Calculated properties

crystal & space group & theory & result \\
\hline
MgZnO2 & P3m1 & DFT (r2SCAN) & largest electro-optic tensor element rij 4.16 pm/V; largest product of the cubed refractive index and the Pockels coefficient 26.2 pm/V; max. EO figure of merit n³r/εr (εr parallel to the field) 3.48 pm/V \\
triclinic Ag2 As1 P1 Se4 & #1 & r2SCAN and r2SCAN+rVV10 & largest electro-optic tensor element rij 7.85 pm/V; largest product of the cubed refractive index and the Pockels coefficient 158 pm/V; max. EO figure of merit n³r/εr (εr parallel to the field) 18.3 pm/V \\
La3ScO6 & Cmc21 & DFT (r2SCAN) & largest electro-optic tensor element rij 3.88 pm/V; largest product of the cubed refractive index and the Pockels coefficient 32.8 pm/V; max. EO figure of merit n³r/εr (εr parallel to the field) 1.92 pm/V \\
Ag3PdF7 & Cm & DFT (r2SCAN) & largest electro-optic tensor element rij 11.7 pm/V; largest product of the cubed refractive index and the Pockels coefficient 133 pm/V; max. EO figure of merit n³r/εr (εr parallel to the field) 15.0 pm/V \\
NaBaP & P-62m & r2SCAN and r2SCAN+rVV10 & largest electro-optic tensor element rij 6.08 pm/V; largest product of the cubed refractive index and the Pockels coefficient 119 pm/V; max. EO figure of merit n³r/εr (εr parallel to the field) 7.07 pm/V \\
tetragonal Cd4 S1 Se2 Te1 & #121 & r2SCAN and r2SCAN+rVV10 & largest electro-optic tensor element rij 4.62 pm/V; largest product of the cubed refractive index and the Pockels coefficient 77.9 pm/V; max. EO figure of merit n³r/εr (εr parallel to the field) 7.79 pm/V \\
monoclinic S2 Te1 Zn3 & #9 & DFT (r2SCAN) & largest electro-optic tensor element rij 2.68 pm/V; largest product of the cubed refractive index and the Pockels coefficient 43.0 pm/V; max. EO figure of merit n³r/εr (εr parallel to the field) 4.45 pm/V \\
C24H20BNa & I-42m & r2SCAN and r2SCAN+rVV10 & largest electro-optic tensor element rij 0.17 pm/V; largest product of the cubed refractive index and the Pockels coefficient 0.82 pm/V; max. EO figure of merit n³r/εr (εr parallel to the field) 0.27 pm/V \\
monoclinic Al2 In1 P3 & #9 & DFT (r2SCAN) & largest electro-optic tensor element rij 1.63 pm/V; largest product of the cubed refractive index and the Pockels coefficient 37.0 pm/V; max. EO figure of merit n³r/εr (εr parallel to the field) 3.54 pm/V \\
monoclinic Ag3 F7 Pt1 & #8 & DFT (r2SCAN) & largest electro-optic tensor element rij 7.16 pm/V; largest product of the cubed refractive index and the Pockels coefficient 50.5 pm/V; max. EO figure of merit n³r/εr (εr parallel to the field) 7.45 pm/V \\
Sr2BiIn3O8 & R3m & DFT (r2SCAN) & largest electro-optic tensor element rij 7.24 pm/V; largest product of the cubed refractive index and the Pockels coefficient 58.2 pm/V; max. EO figure of merit n³r/εr (εr parallel to the field) 6.07 pm/V \\
KNdSiS4 & P21 & r2SCAN and r2SCAN+rVV10 & largest electro-optic tensor element rij 1.83 pm/V; largest product of the cubed refractive index and the Pockels coefficient 16.8 pm/V; max. EO figure of merit n³r/εr (εr parallel to the field) 1.48 pm/V \\
Cd4Te3Se & P-43m & r2SCAN and r2SCAN+rVV10 & largest electro-optic tensor element rij 5.91 pm/V; largest product of the cubed refractive index and the Pockels coefficient 117 pm/V; max. EO figure of merit n³r/εr (εr parallel to the field) 11.2 pm/V; refractive index 2.706 \\
tetragonal O1 S1 Zn2 & #122 & DFT (r2SCAN) & largest electro-optic tensor element rij 0.66 pm/V; largest product of the cubed refractive index and the Pockels coefficient 7.75 pm/V; max. EO figure of merit n³r/εr (εr parallel to the field) 0.80 pm/V \\
SrAu2GeSe2S2 & C2 & r2SCAN and r2SCAN+rVV10 & largest electro-optic tensor element rij 4.37 pm/V; largest product of the cubed refractive index and the Pockels coefficient 68.9 pm/V; max. EO figure of merit n³r/εr (εr parallel to the field) 4.94 pm/V \\
trigonal Ag3 C6 Cd1 N6 Rb1 & #149 & DFT (r2SCAN) & largest electro-optic tensor element rij 0.43 pm/V; largest product of the cubed refractive index and the Pockels coefficient 1.96 pm/V; max. EO figure of merit n³r/εr (εr parallel to the field) 0.41 pm/V \\